Rb3CsSe2 in No. 115
functional: r2SCAN+D3(BJ)-ATM
unit cell volume: 265.8 Å³
number of formula units Z: 1
volume per atom: 44.30 Å³

BSb in No. 221
functional: RPBE
conventional cell volume (Z = 1): 33.25 Å³
volume per atom: 16.62 Å³

B2Si3GeP2 in No. 5
functional: MS-PBEl
volume of the conventional unit cell: 251.5 Å³
number of formula units Z: 2

HgK2 in No. 63
functional: r2SCAN
unit cell volume (12 atoms): 651.5 Å³
volume per atom: 54.29 Å³

Ta4Sn4TeSe3 in No. 107
functional: r2SCAN+D3(BJ)
cell volume: 553.3 Å³
number of atoms in the cell: 24

Ti(SeO3)2 in P21
functional: PBEsol
conventional cell volume (18 atoms): 251.8 Å³

PoGa2Te4 in No. 87
functional: LDA
volume of the unit cell: 428.2 Å³
number of formula units Z: 2

Zr3SSe5 in No. 156
functional: optPBE-vdW
cell volume V: 234.9 Å³
number of atoms in the cell: 9
volume per atom: 26.10 Å³

CuInSO in C2/m
functional: HSE06
unit-cell volume: 281.1 Å³
number of atoms in the cell: 16
volume per atom: 17.57 Å³

Zn in No. 12
functional: r2SCAN
unit cell volume (6 atoms): 86.58 Å³
volume per atom: 14.43 Å³

Ru3Mn in No. 59
functional: PBEsol
unit-cell volume (Z = 2): 101.1 Å³

Mn2OS in No. 11
functional: SevenNet-l3i5 (machine-learned potential)
remark: doubtful: it relaxed to a cell whose proportions differ from the given one's by over 8%
volume of the unit cell: 126.8 Å³
number of formula units Z: 2

HfTi2BaO6 in No. 123
functional: MACE-MPA-0 (machine-learned potential)
cell volume: 121.9 Å³
number of formula units Z: 1

polar orthorhombic HfO2 in No. 29
functional: PBE
volume of the unit cell (Z = 4): 135.1 Å³
volume per atom: 11.25 Å³

CaSr5As4P2 in No. 38
functional: HISS+SOC
cell volume (Z = 2): 699.5 Å³

PbHfO4 in No. 47
functional: r2SCAN
unit cell volume (12 atoms): 159.3 Å³

PdMnGe in No. 189
functional: MACE-MPA-0 (machine-learned potential)
remark: doubtful: it relaxed to a cell whose proportions differ from the given one's by over 8%
cell volume: 137.2 Å³
number of atoms in the cell: 9
volume per atom: 15.24 Å³

AlB2-type ScB2
functional: SevenNet-0 (machine-learned potential)
cell volume V: 30.24 Å³
number of atoms in the cell: 3
volume per atom: 10.08 Å³

SnZnCuAgTe4 in No. 82
functional: r2SCAN+rVV10
unit-cell volume (16 atoms): 479.2 Å³

BeTe in F-43m
functional: optB88-vdW
conventional cell volume: 182.2 Å³
number of formula units Z: 4
volume per atom: 22.77 Å³

ReBa2LiN4 in No. 11
functional: r2SCAN
unit cell volume: 276.3 Å³
number of formula units Z: 2

PtSn2S6 in No. 12
functional: r2SCAN+D3(BJ)
cell volume (Z = 2): 389.6 Å³

Al7Ga in No. 65
functional: MACE-MPA-0 (machine-learned potential)
volume of the unit cell: 265.8 Å³
number of formula units Z: 2

InAlSc4N6 in No. 12
functional: PET-OMAD-S (machine-learned potential)
unit cell volume: 262.6 Å³
number of atoms in the cell: 24

B2 CoAl
functional: PET-OMAD-S (machine-learned potential)
cell volume: 22.48 Å³
number of atoms in the cell: 2

Zn5Zr in No. 10
functional: PET-OMAD-S (machine-learned potential)
unit cell volume (Z = 1): 91.91 Å³

AuZnNi8Mg2 in No. 115
functional: r2SCAN
unit cell volume: 148.9 Å³
number of atoms in the cell: 12

VRuCoSi3 in Pmm2
functional: PBEsol
cell volume (Z = 1): 83.16 Å³

WGeSi in No. 123
functional: LAK
unit cell volume (Z = 2): 86.39 Å³

Al5Co2 in No. 194
functional: r2SCAN
volume of the unit cell: 376.3 Å³
number of formula units Z: 4

Pb4MgSe5 in No. 12
functional: HSE06
volume of the unit cell: 553.6 Å³
number of atoms in the cell: 20
volume per atom: 27.68 Å³

Cd2Sb2O7 in No. 227
functional: MACE-MPA-0 (machine-learned potential)
unit cell volume (Z = 8): 1133 Å³
volume per atom: 12.87 Å³